Calculated properties

Crystal, Symmetry, Method, Remark, Net moment [μB/formula unit]
Ge5As2Te8, P-3m1, r2SCAN+D4, -, 0.00
Mn3Ni5, Cmmm, SOGGA, -, 13.08
NaZnSn2, C2221, DFT-r2SCAN, -, 0.00
BiAgNaO3, Pnn2, DFT-r2SCAN, -, 0.00
Zn2Si2AsP3, C2, DFT-r2SCAN, -, 0.00
Ir15Pd2Ag15S32, Pm, r2SCANh, -, 0.00
Pt2VSb3, Pm, r2SCAN+rVV10, -, 0.00
FeScSi, Pnma, DFT-PBEsol, -, 0.00
NbPd2Cu, P4/mmm, DFT (LDA), "doubtful: a missing or small moment may come from starting with too little spin, or none", 0.00
C18H14Cl2CoN4, Pc, r2SCAN+rVV10, -, 3.00
Co3Ir, P63/mmc, DFT-r2SCAN, -, 6.47
Ni5Zn, P6/mmm, DFT-PBEsol, another spin order may be lower, 1.28
Sr4LiAsSe3, P3m1, DFT-r2SCAN, -, 0.00
Zn2Eu3Sb3O14, R-3m, DFT-r2SCAN, -, 18.00
FeCoMn4, P21/m, DFT-HSE06, another spin order may be lower, 20.66
Cs2MnI4, P21/m, r2SCAN+U+rVV10, -, 0.00
Th2MnN3, Immm, r2SCAN+rVV10, -, 0.00
GdOCl, P4/nmm, DFT-r2SCAN, -, 0.00
TlInCo4, P-6m2, DFT-r2SCAN, another spin order may be lower, 6.27
LiMgAl2SbTe3, Cm, r2SCAN+rVV10, -, 0.00
Sc2Zn3N4, P-3m1, DFT-r2SCAN, -, 0.00
MgCa3Ge2O8, P21/c, DFT-r2SCAN, -, 0.00
HfSeS, P3m1, r2SCAN+D4, -, 0.00
La5Co2Au2, P-1, DFT-r2SCAN, -, 0.00
Zr2EuSrO6, R32, r2SCAN+rVV10, -, 7.0
MoCs2O2S2, C2/c, r2SCAN+rVV10, -, 0.00
MoP4, C2/c, DFT-r2SCAN, -, 0.00
CaCuMn2O6, Cmmm, r2SCAN+U, -, 5.0
Mg2ZnO3, Immm, DFT-r2SCAN, -, 0.00
Zn3Sr2O5, Amm2, HSEsol, -, 0.00
TeF6, R-3, r2SCAN+rVV10, -, 0.00
Ni3CoSi4, Pm, DFT-r2SCAN, -, 0.00